Simulation summary

## lanthanum molybdenum sulfide (La3MoS6) in Pnnm, orthorhombic
r2SCAN+rVV10 results
unit-cell volume (Z = 4): 911.6 Å³

## rubidium calcium plutonium chloride (RbCaPuCl6) in P-31c, trigonal
r2SCAN+U results
cell volume V: 626.4 Å³
number of formula units Z: 2

## MgGeSe3 in R-3
r2SCAN results
volume of the conventional unit cell (hexagonal axes, 30 atoms): 675.9 Å³

## L10 PdPt
SevenNet-0 (machine-learned potential) results
unit cell volume: 31.12 Å³
number of atoms in the cell: 2

## InBNSb in P3m1
PET-MAD-S 1.6 (machine-learned potential) results
volume of the unit cell: 69.54 Å³
number of atoms in the cell: 4
volume per atom: 17.39 Å³

## nickel palladium boride (Ni2Pd16B3) in C2/m, monoclinic
r2SCAN results
conventional cell volume: 575.4 Å³
number of formula units Z: 2

## hafnium zirconium oxide (HfZrO4) in P21/c, monoclinic
r2SCAN+rVV10 results
unit cell volume (12 atoms): 151.6 Å³
volume per atom: 12.63 Å³

## V4Mn7NiGa4 intermetallic in P-43m, cubic
SevenNet-0 (machine-learned potential) results
conventional cell volume: 195.7 Å³
number of formula units Z: 1